Simulation summary

According to r2SCAN meta-GGA, GaCuMn₄ [P4/mmm, No. 123] has a bulk modulus B0 of 96 GPa.
At the PET-OMAD-S (machine-learned potential) level, PtMoW₂ [P4/mmm, No. 123] shows a bulk modulus B0 of 303 GPa.
According to HSE06 hybrid DFT, Sc₄SbTeS₂ [P2/m, No. 10] has a bulk modulus B0 of 86 GPa.
According to r²SCAN+rVV10, AlGaSbAs [R3m, No. 160] has a bulk modulus B0 of 63 GPa.
According to r2SCAN meta-GGA, Hf₄N₃ [I4/mmm, No. 139] has a bulk modulus B0 of 237 GPa.
At the r2SCAN meta-GGA level, PdAuIn2 [P-3m1] shows a bulk modulus B0 of 95 GPa.
According to r2SCAN meta-GGA, Fe₇Y₃B₂ [R3̄m, No. 166] has a bulk modulus B0 of 118 GPa.
According to r2SCAN meta-GGA, Sc₂GeSe [R3̄m, No. 166] has a bulk modulus B0 of 80 GPa.
According to MACE-MPA-0 (machine-learned potential), BiCaSe₂Br [C2/m, No. 12] has a bulk modulus B0 of 21 GPa.
According to r2SCAN meta-GGA, NiScB₄ [Pbam, No. 55] has a bulk modulus B0 of 221 GPa.
According to r²SCAN+rVV10, PtBaAs [P2₁3, No. 198] has a bulk modulus B0 of 81 GPa.
At the r2SCAN meta-GGA level, Ca4PdN2 [Cmcm] shows a bulk modulus B0 of 66 GPa.
At the r²SCAN+rVV10 level, HgK₂Se₂ [C2/m, No. 12] shows a bulk modulus B0 of 15 GPa.
At the r2SCAN meta-GGA level, CuIrZr₂ [Pmc2₁, No. 26] shows a bulk modulus B0 of 154 GPa.
According to r²SCAN+rVV10, bismuth scandium oxide [R3c, No. 161] has a bulk modulus B0 of 101 GPa.
At the BLYP level, Ir₂Nb [P6/mmm, No. 191] shows a bulk modulus B0 of 260 GPa.